DFT results

| crystal | space group | theory | remark | total spin moment per formula unit [μB] |
|---|---|---|---|---|
| ZrTiVSe₆ | Cm | rVV10 | another spin order may be lower | 1.21 |
| Fe2Pd3CuAl6 | P4/mmm | r²SCAN | - | 0.00 |
| χ-WCo₃ | - | LDA+SOC | other calculations of this phase find no net moment | 0.60 |
| NiAs-type MnSe | - | r2SCAN+rVV10 | - | 0.00 |
| Fe₆AlSi | Cmmm | r²SCAN | - | 14.58 |
| CrTcSbO6 | P-421m | r2SCAN+U | - | 0.00 |
| MnSeTe | P3m1 | PBEsol+SOC | - | 3.06 |
| Co₃Fe₅ | Pmm2 | GGA-PBEsol | doubtful: it relaxed to a cell whose proportions differ from the given one's by over 8%; another spin order may be lower | 4.11 |
| NiSiO3 | R-3 | r2SCAN+U | - | 0.00 |
| Hf3VO8 | P-4m2 | TPSS | another spin order may be lower | 1.00 |
| ZnBePN₃ | Pna2₁ | r²SCAN | - | 0.00 |
| HfTiN₂ | R3̄m | r²SCAN | - | 0.00 |
| Sc₂MnAgC | P4/mmm | revTPSS | - | 0.00 |
| V₂TaNbO₈ | C222 | vdW-DF-cx | another spin order may be lower | 3.80 |
| Zr₂V₂CuAg₃Ga₈ | Fmm2 | r²SCAN | another spin order may be lower | 3.88 |
| HfVF₆ | Fm3̄m | PBE0 | - | 0.00 |
| LaMgNiN₃ | C2/m | r²SCAN | - | 0.00 |
| MnAl₂S₂Se₂ | P1 | LDA | another spin order may be lower | 5.00 |
| Fe₃Si | I4/mmm | HSE12s | doubtful: it relaxed to a cell whose proportions differ from the given one's by over 8% | 8.78 |
| NbAu8 | I4/mmm | r²SCAN | - | 0.00 |
| NiTi₄S₈ | C2/m | r²SCAN | - | 0.00 |
| Na₂Sr(SO₄)₂ | R3̄m | r²SCAN | - | 0.00 |
| Heusler Ni₂CuSn | - | r²SCAN | - | 0.00 |
| Nb₂BeSi₃ | Amm2 | r²SCAN | - | 0.00 |
| (H₃O)LiSO₄ | P1 | r²SCAN | - | 0.00 |
| HfFe₅ | F4̄3m | GGA-PBEsol | - | 10.02 |
| DyMo₂Fe₁₀ | Immm | r²SCAN | 4f moments left out | 23.16 |
| CsAgS | P4/nmm | r²SCAN | - | 0.00 |
| CuAl₇W₁₂O₄₈ | P1 | r²SCAN | the magnetic order is undecided | 2.00 |
| Cs₂KMoCl₆ | Fm3̄m | PBEsol+SOC | other calculations of this phase find no net moment | 3.00 |
| FeIr2Pd | R3m | HISS | other calculations of this phase find no net moment | 5.31 |
| RbGaPo₂ | I4/mcm | r²SCAN | - | 0.00 |